Calculated properties

According to strained cells' levels (r2SCAN, without spin-orbit coupling), Ge₃N₂O₃ in Cmc2₁ (temperature: 300, bands: hse06, carriers: electrons, doping: 19) has an electron deformation potential of 3.7 eV. At the strained cells' levels (r2SCAN, without spin-orbit coupling) level, Lu₂Mo₄O₁₅ in P2₁/c shows an electron deformation potential of 1.0 eV.